{"formula": "A15 Nb3Pt", "sg": "Pm-3n", "xc": "r²SCAN", "formation energy E_f of the most favorable swap defect between two different elements [eV]": 0.65}
{"formula": "ZrRh2IrB", "sg": "P4/mmm, No. 123", "xc": "r²SCAN", "bulk modulus K [GPa]": 249}